DFT results

DFT-PBEsol predicts that FeCN2 (P6_3/mmc, No. 194) (remark: not the ground state) has a volume of the conventional unit cell of 77.96 Å³ and a number of atoms in the cell of 8. DFT (LDA) predicts that wurtzite SiGe (P63mc) has a volume of the conventional unit cell of 83.64 Å³ and a number of formula units Z of 2. DFT-r2SCAN predicts that Al2Ir5La (I4/mmm, No. 139) has a volume of the conventional unit cell of 249.9 Å³ and a number of atoms in the cell of 16. DFT-r2SCAN gives Cu2Pd9Mo (P4/mmm, No. 123) a volume of the conventional unit cell (Z = 1) of 172.9 Å³.